At the r²SCAN and HSE06 level, La5Gd3O12 (P1) shows a maximum longitudinal piezoelectric stress coefficient of 0.13 C m⁻², a maximum longitudinal piezoelectric strain coefficient of 0.7 pC/N, a max. shear d coefficient of 0.7 pC/N, a hydrostatic piezoelectric strain coefficient (magnitude) of 0.7 pC/N, a longitudinal piezoelectric g constant maximised over direction of 4.6 mV m/N and a maximum k_t² of 0.1 %. At the r²SCAN+rVV10 shifted to the HSE06 gap level, O₃Tl₄ (P2₁/m) shows a n∞ of 2.86, an ion-clamped dielectric constant of 8.18, a refractive index at 589 nm of 3.55, a Δn (long-wavelength limit) of 0.051, a birefringence at a wavelength of 589 nm of 0.222 and a direct absorption edge (α = 1 μm⁻¹) of 2.03 eV. According to Tersoff (force field), ordered Ge₀.₁₂₅Si₀.₈₇₅ (Cm) ((001)-plane biaxial strain: -2.4%) has a softest optical mode frequency at q = 0 (negative if unstable) of 138.2 cm^-1. According to r²SCAN, CuGaMgY (F4̄3m) has a real part of the dielectric function at 633 nm of 0.83 and an Im(ε) at 633 nm of 15.